r²SCAN+U run on MnZr2Cl6 in P3m1 finished: conventional cell volume (Z = 1) = 205.7 Å³
MACE-MPA-0 (machine-learned potential) run on HgZnSTe in P-4m2 finished: volume of the conventional unit cell = 225.2 Å³, number of formula units Z = 2